GGA-PBEsol run on Al₉CoRuNb (R3, No. 146) finished: unit-cell volume (hexagonal axes, Z = 3) = 531.8 Å³
r²SCAN run on Sn₃Pt₂Y₃ (Cmcm, No. 63) finished: unit-cell volume = 748.2 Å³, number of formula units Z = 4, volume per atom = 23.38 Å³